Computed values

| Crystal | Space group | Theory | Result |
|---|---|---|---|
| Ti7SiN8 | Fm-3m, #225 | r2SCAN meta-GGA | titanium phonon band centre 255 cm-1; silicon phonon band centre 337 cm-1; nitrogen phonon band centre 533 cm-1 |
| Y5Rh4Cu | P4/mmm, #123 | r2SCAN meta-GGA | bulk elastic modulus 105 GPa |
| HgxMg1−xSe (x = 0.125)/ZnSe1−xTex (x = 0.75) interface, coherently strained to (001)-oriented MgS0.0625Se0.9375 | - | HSE06 + spin-orbit coupling | conduction band offset ΔEc (positive if lower in the first layer) 0.554 eV; valence band offset ΔEv (positive if lower in the second layer) -1.324 eV; theoretical Eg(first layer) 2.633 eV; theoretical Eg(second layer) 1.863 eV |
| Ca6GeO8 | Fm-3m, #225 | HLE17 | theoretical electronic band gap 3.87 eV |